First-principles data

Calculations on HfTiNb₂Si₈ in Imm2 with MACE-MPA-0 (machine-learned potential) yield a volume of the conventional unit cell of 362.9 Å³ and a number of formula units Z of 2.

Calculations on Mg4AlSn in P4/mmm with rVV10 yield a volume of the conventional unit cell of 153.5 Å³ and a number of formula units Z of 1.

Calculations on Cr₅PtPdNi₃ in Amm2 with r²SCAN (remark: doubtful) yield a volume of the conventional unit cell of 258.0 Å³, a number of formula units Z of 2 and a volume per atom of 12.90 Å³.

With r²SCAN, we obtain for LuZrW₃C₅ in Pmn2₁ a volume of the conventional unit cell of 227.4 Å³, a number of atoms in the cell of 20 and a volume per atom of 11.37 Å³.